Calculated properties

Crystal & Symmetry & Method & Density of states within about 0.2 eV of the Fermi energy [states/eV per atom] & Mean Fermi velocity ⟨v$_F$⟩ [10⁵ m/s] \\
\hline
gamma''-NbNi3 & I4/mmm & revTPSS & 0.409 & 4.094 \\